{"compound": "Cu2MgSSiTe3", "space_group": "Cm, #8", "system": "at 300 K", "method": "r²SCAN+rVV10", "lattice thermal conductivity within one 100 nm grain (a) [W/(m K)]": 2.7, "lattice thermal conductivity within one 100 nm grain (b) [W/(m K)]": 2.2, "lattice thermal conductivity within one 100 nm grain (c) [W/(m K)]": 2.2}
{"compound": "Ta2B", "space_group": "I4/mcm", "system": "(100) surface, ending in half a plane of B over Ta", "method": "DFT-r2SCAN", "surface energy [J/m2]": 3.44}
{"compound": "Ge6TaTi2", "space_group": "C222, #21", "method": "DFT-r2SCAN", "unscreened plasma energy of free electrons [eV]": 4.29, "least unscreened plasma energy over polarisations [eV]": 4.08, "lowest plasmon [eV]": 18.88, "sunlight absorbed by an opaque piece [%]": 43, "daylight through a 10 nm film [%]": 15, "width of hyperbolic range [eV]": 0.00}
{"compound": "HfSeTe", "space_group": "P21/m, #11", "method": "r²SCAN+rVV10", "absorption of a small sphere in water (400 to 700 nm) [μm²/μm³]": 19, "absorption of a small sphere in water (700 to 1350 nm) [μm²/μm³]": 1.6}
{"compound": "K2Mg3Te4", "space_group": "Pm, #6", "method": "r²SCAN+rVV10", "volume [Å³/atom]": 34.2}
{"compound": "Fm-3m Rb2O(110) on Pm-3m Ca3SnO(110), fit 3", "method": "r²SCAN+rVV10", "work of separation [J/m²]": 1.10, "shortest distance across [Å]": 2.16, "interface dipole [eV]": -1.54}
{"compound": "RuY3Zn2", "space_group": "P4/mmm, #123", "method": "DFT-r2SCAN", "interband ε2 (0.5 eV)": 23, "interband ε2 (0.75 eV)": 17, "interband ε2 (1 eV)": 21, "interband ε2 (1.25 eV)": 16, "interband ε2 (1.5 eV)": 14, "interband ε2 (2 eV)": 20}
{"compound": "scandium(III) telluride", "space_group": "R-3, #148", "method": "HSE06 + SOC", "undoped Seebeck coefficient (a, 300 K) [μV/K]": 399, "undoped Seebeck coefficient (a, 600 K) [μV/K]": 209, "undoped Seebeck coefficient (a, 900 K) [μV/K]": 157, "undoped Seebeck coefficient (c, 300 K) [μV/K]": 803, "undoped Seebeck coefficient (c, 600 K) [μV/K]": 443, "undoped Seebeck coefficient (c, 900 K) [μV/K]": 307}
{"compound": "Ag2GeSSe2", "space_group": "Cmc21, #36", "method": "r²SCAN+rVV10", "gap slope with pressure [meV/GPa]": 23.9, "calculated gap slope with log volume [eV]": -1.19, "hydrostatic bulk modulus [GPa]": 49.7}
{"compound": "BaV8O16", "space_group": "P-1", "method": "r²SCAN+U", "elastic constant (C45) [GPa]": 0.1, "elastic constant (C46) [GPa]": -1.5, "elastic constant (C56) [GPa]": 0.2}
{"compound": "C16H8N2", "space_group": "P-1, #2", "method": "HSE06+D3(BJ)", "calculated band gap [eV]": 2.12}
{"compound": "ScRhPtIn", "space_group": "I-4m2", "method": "DFT-r2SCAN", "reflectance (450 nm) [%]": 43, "reflectance (550 nm) [%]": 50, "reflectance (633 nm) [%]": 56, "reflectance (650 nm) [%]": 58}
{"compound": "HfZr3S8", "space_group": "R-3m", "method": "r²SCAN+rVV10", "isochoric specific heat at 298 K [J/(g K)]": 0.381}
{"compound": "Ge2IrNiSi2", "space_group": "R-3m, #166", "system": "neutral vacancy on the iridium sublattice, 24-atom cell", "method": "DFT-r2SCAN", "density of states within about 0.4 eV of the Fermi level [states/eV per atom]": 0.311}
{"compound": "Cl8Ge2LaRb", "space_group": "P-1, #2", "method": "r²SCAN + SOC", "valence spin splitting [meV]": 0.00, "valence spin splitting coefficient α [eV Å]": 0.00, "conduction spin splitting [meV]": 0.00, "conduction spin splitting coefficient α [eV Å]": 0.00}
{"compound": "tetragonal BiOBr(001) on hexagonal PrBr3(10-11)", "method": "r²SCAN+rVV10", "work of separation [J/m²]": 0.211, "shortest distance across [Å]": 3.49, "interface dipole [eV]": -0.360}
{"compound": "orthorhombic indium vanadate", "method": "RPBE", "elastic constant C33 [GPa]": 121, "elastic constant C44 [GPa]": 40.4, "elastic constant C66 [GPa]": 34.0}
{"compound": "tetragonal Sn(100) on tetragonal AlGaAs2(100) [zincblende (110)]", "method": "r²SCAN+rVV10", "shortest distance across [Å]": 2.75, "interface dipole [eV]": -0.50}
{"compound": "NbOBr3", "space_group": "P-421m", "method": "r²SCAN+rVV10", "highest phonon frequency [cm-1]": 913, "highest longitudinal phonon frequency at gamma [cm-1]": 820, "mean phonon frequency [cm-1]": 195, "Debye temperature of the mean phonon frequency [K]": 375, "widest phonon gap [cm-1]": 274, "zero point energy [meV/atom]": 36.3}
{"compound": "Co8Cr", "space_group": "I4/mmm, #139", "method": "PET-OMat-S (machine-learned potential)", "lowest optical phonon at the zone centre (negative if imaginary) [cm⁻¹]": 169.3}
{"compound": "columbite-type MgV2O6", "space_group": "Pbcn", "system": "Al on Mg's site, in the growth that favours it most", "method": "r²SCAN with HSE06 band edges", "remark": "further charges may be stable", "formation energy with Fermi level in mid gap [eV]": -0.20}
{"compound": "hafnium triselenide(130)", "space_group": "Cmcm, #63", "system": "outermost layer Se, subsurface Se (out of HfSe), Hf (out of HfSe), Se and Se", "method": "r²SCAN+rVV10", "tensile surface stress averaged over directions [N/m]": 0.3}
{"compound": "La3CuSiS7", "space_group": "P63", "system": "N on S's site, site 6c at 0.12 0.59 0.28", "method": "DFT-HSE06", "transition level above valence band (+1/0) [eV]": 0.46, "transition level below conduction band (+1/0) [eV]": 2.21, "transition level above valence band (0/-1) [eV]": 0.52, "transition level below conduction band (0/-1) [eV]": 2.15}
{"compound": "BaCaO6SbY", "space_group": "F-43m, #216", "method": "DFT-r2SCAN", "calculated least direct gap with spin-orbit coupling [eV]": 4.45}